Calculated properties

With r²SCAN, we obtain for Zr4PdPt (P4/mcc, tetragonal) a R at λ = 450 nm of 53 %, a R at λ = 550 nm of 59 %, a R at λ = 633 nm of 61 % and a R at λ = 650 nm of 61 %.
Calculations on Ti4InSiN2 (P-6m2, hexagonal) with r²SCAN yield a R at λ = 450 nm of 48 %, a R at λ = 550 nm of 53 %, a R at λ = 633 nm of 52 % and a R at λ = 650 nm of 52 %.
With r²SCAN, we obtain for TmCuSn (P63/mmc, hexagonal) a R at λ = 450 nm of 35 %, a R at λ = 550 nm of 50 %, a R at λ = 633 nm of 63 % and a R at λ = 650 nm of 64 %.
Calculations on Ba2Pd (Pnma, orthorhombic) with r²SCAN yield a R at λ = 450 nm of 39 %, a R at λ = 550 nm of 38 %, a R at λ = 633 nm of 36 % and a R at λ = 650 nm of 39 %.
With r²SCAN, we obtain for TaNb2 (I4/mmm, tetragonal) a R at λ = 450 nm of 52 %, a R at λ = 550 nm of 48 %, a R at λ = 633 nm of 50 % and a R at λ = 650 nm of 52 %.
Calculations on Ca2Ni3GaSi4 (P-4m2, tetragonal) with r²SCAN yield a R at λ = 450 nm of 42 %, a R at λ = 550 nm of 44 %, a R at λ = 633 nm of 47 % and a R at λ = 650 nm of 49 %.
With r²SCAN, we obtain for PaCrAl (C2/m, monoclinic) a R at λ = 450 nm of 54 %, a R at λ = 550 nm of 58 %, a R at λ = 633 nm of 57 % and a R at λ = 650 nm of 58 %.
Calculations on MgAg14Sn (P4/mmm, tetragonal) with r²SCAN yield a R at λ = 450 nm of 75 %, a R at λ = 550 nm of 82 %, a R at λ = 633 nm of 87 % and a R at λ = 650 nm of 88 %.
With r2SCAN+rVV10, we obtain for La5As4Br (I4/m, tetragonal) a R at λ = 450 nm of 29 %, a R at λ = 550 nm of 32 %, a R at λ = 633 nm of 28 % and a R at λ = 650 nm of 27 %.
With r²SCAN, we obtain for Hf3RhIr2Al3 (P-62m, hexagonal) a R at λ = 450 nm of 56 %, a R at λ = 550 nm of 48 %, a R at λ = 633 nm of 49 % and a R at λ = 650 nm of 49 %.
Calculations on La2PTe (R3m, rhombohedral) with r2SCAN+rVV10 yield a R at λ = 450 nm of 30 %, a R at λ = 550 nm of 26 %, a R at λ = 633 nm of 25 % and a R at λ = 650 nm of 24 %.
Calculations on SrIr3Si7 (R-3c, rhombohedral) with r²SCAN yield a R at λ = 450 nm of 45 %, a R at λ = 550 nm of 43 %, a R at λ = 633 nm of 44 % and a R at λ = 650 nm of 44 %.
With r²SCAN, we obtain for ZrV2P (Cmcm) a R at λ = 450 nm of 50 %, a R at λ = 550 nm of 53 %, a R at λ = 633 nm of 53 % and a R at λ = 650 nm of 53 %.
With r²SCAN, we obtain for Lu3Ge4 (Cmcm, orthorhombic) a R at λ = 450 nm of 51 %, a R at λ = 550 nm of 52 %, a R at λ = 633 nm of 54 % and a R at λ = 650 nm of 54 %.
Calculations on Au5Zn3In (P63/mcm, hexagonal) with r²SCAN yield a R at λ = 450 nm of 71 %, a R at λ = 550 nm of 76 %, a R at λ = 633 nm of 77 % and a R at λ = 650 nm of 77 %.
Calculations on NiPd2Al3 (P4/mmm, tetragonal) with r²SCAN yield a R at λ = 450 nm of 36 %, a R at λ = 550 nm of 27 %, a R at λ = 633 nm of 57 % and a R at λ = 650 nm of 63 %.